Calculated properties

Ni2Te4I [R-3m] by r2SCAN+rVV10 -> exfoliation energy 34.1 meV/Å^2
AlGaSe3 [Cmc2_1] by r2SCAN+rVV10 -> exfoliation energy 17.2 meV/Å^2
Ta2NbSe2S4 [Cm] by r2SCAN+D4 -> exfoliation energy 17.4 meV/Å^2, E_exf (no vdW term) 4.64 meV/Å^2
HgB2C8N8 [P-3m1] by r2SCAN+rVV10 -> exfoliation energy 22.4 meV/Å^2, per-atom exfoliation energy 62 meV/atom, monolayer IP 9.92 eV
RhTaTe2 [P2_1/c] by r2SCAN+rVV10 -> exfoliation energy 23.7 meV/Å^2, per-atom exfoliation energy 76 meV/atom, monolayer IP 4.85 eV
TiGeTe4 [Cmc2_1] by r2SCAN+D4 -> exfoliation energy 18.8 meV/Å^2, E_exf (no vdW term) 6.45 meV/Å^2
Sr2SeCl2 [R-3m] by r2SCAN+rVV10 -> exfoliation energy 9.8 meV/Å^2, per-atom exfoliation energy 33 meV/atom, exfoliation energy for a more favorable stacking order 14.9 meV/Å^2, monolayer IP 6.67 eV
KN2H6Br [C2/c] by r2SCAN+rVV10 -> exfoliation energy 12.8 meV/Å^2, per-atom exfoliation energy 23 meV/atom, rigid-layer exfoliation energy 17.6 meV/Å^2, monolayer IP 6.06 eV